First-principles data

Crystal & Symmetry & Method & Result \\
\hline
Zr2ON2 & P1 & r²SCAN & m*_h (16° off [1−11]) 1.4 m_0; hole effective mass at 20° from the normal to the ab plane 2.6 m_0; m*_h (9° off [110]) 5.1 m_0 \\
LiPuHfS4 & Imma & r²SCAN & effective hole mass parallel to a 3.8 m_0; hole effective mass along c 6.6 m_0; m_h* (∥ b) 11 m_0 \\
Ca2BeP2 & Cmc2_1 & r²SCAN & effective hole mass parallel to a 0.18 m_0; m_h* (∥ b) 0.91 m_0; hole effective mass along c 1.0 m_0 \\
CsErSiS4 & P212121 & r2SCAN+rVV10 & m_h* (∥ b) 1.0 m_0; effective hole mass parallel to a 2.8 m_0 \\
Rb3CdMn2Cl9 & P-3m1 & r2SCAN+U+rVV10 & effective hole mass parallel to the ab plane 3.3 m_0; hole effective mass along c 9.9 m_0 \\
PrAs2 & P2_1/c & r²SCAN & m_h* (∥ b) 0.24 m_0; m*_h (28° off [101]) 0.30 m_0; m*_h (20° off [10−1]) 2.0 m_0 \\
RaNiO2 & Cmcm & r2SCAN+U & hole effective mass along c 0.71 m_0; effective hole mass parallel to a 5.1 m_0; m_h* (∥ b) 12 m_0 \\
ordered BeSn0.5Ge0.5As2 & I-4 & r²SCAN & effective hole mass parallel to the ab plane 0.28 m_0; hole effective mass along c 0.36 m_0 \\
RbNaOsCl6 & C2 & r2SCAN+rVV10 & effective hole mass parallel to a 3.1 m_0 \\
AuSc2NpO8 & C2/m & r²SCAN & m_h* (∥ b) 1.2 m_0; hole effective mass along c 3.5 m_0; effective mass of holes normal to the (100) plane 5.6 m_0 \\
Cs3Rb2Cl3F2 & I4/mmm & r2SCAN+rVV10 & effective hole mass parallel to the ab plane 2.6 m_0 \\
Cs4SeF2 & Cmcm & r2SCAN+rVV10 & effective hole mass parallel to a 1.3 m_0; m_h* (∥ b) 28 m_0 \\
Li6Gd2UN6 & P-31m & r²SCAN & effective hole mass parallel to the ab plane 2.0 m_0; hole effective mass along c 0.76 m_0 \\
Ca3O2(SO4) & Cmc2_1 & r²SCAN & hole effective mass along c 0.71 m_0 \\
C7H14BiNO2S2 & P21 & r2SCAN+rVV10 & m_h* (∥ b) 1.4 m_0; effective hole mass parallel to a 3.5 m_0; out-of-plane hole effective mass (⊥ ab) 49 m_0 \\
Sr2NH & R-3m & r²SCAN & effective hole mass parallel to the ab plane 8.9 m_0; hole effective mass along c 19 m_0 \\